Cr3N2 (I4/mmm, no. 139) | r²SCAN+rVV10 | magnetic moment: 2.02 μB per formula unit
TlBi2O4Br (P4/mmm) | r²SCAN+rVV10 | total magnetic moment per formula unit: 0.00 μB
Ti4GeSi7 (I212121, no. 24) | r²SCAN | magnetic moment per formula unit: 0.00 μB
CsFeO2 (I-42d, no. 122) | r²SCAN | magnetic moment: 0.00 μB per formula unit
Ge2N3H (Cmc21, no. 36) | r²SCAN | total moment μ_tot: 0.00 μB per formula unit
CoCu5Al4 (C2/m, no. 12) | BEEF-vdW (remark: another spin order may be lower) | magnetic moment: 1.06 μB/formula unit
LiCeOS (P4/nmm, no. 129) | r²SCAN | total magnetic moment per formula unit: 0.00 μB
tetramanganese nitride (Mn4N) (Pm-3m, no. 221) | WC (remark: doubtful) | total spin moment: 1.53 μB per formula unit
Eu3Au7B2 (P63/mmc, no. 194) | PBE+U (remark: another spin order may be lower) | total magnetic moment: 21.5 μB/formula unit
Ca2DySi3 (Cmcm) | r²SCAN (remark: 4f moments left out) | net moment: 0.00 μB/formula unit
K2TlCuCl5 (P4/mmm, no. 123) | r²SCAN+U+rVV10 | total magnetic moment per formula unit: 0.00 μB
Fe2Co3 (R-3m, no. 166) | HSE | magnetic moment per formula unit: 11.59 μB
CsKSe (P63/mmc) | r²SCAN+rVV10 | total moment μ_tot: 0.00 μB per formula unit
NdBi2O4I (P4/mmm) | PBEsol+SOC (remark: other calculations of this phase find no net moment) | magnetic moment: 2.90 μB per formula unit
AgNi5 (Pmmm, no. 47) | BEEF-vdW (remark: another spin order may be lower) | total spin moment per formula unit: 2.96 μB
ErPtZn (Pnma) | r²SCAN (remark: 4f moments left out) | magnetic moment: 0.00 μB per formula unit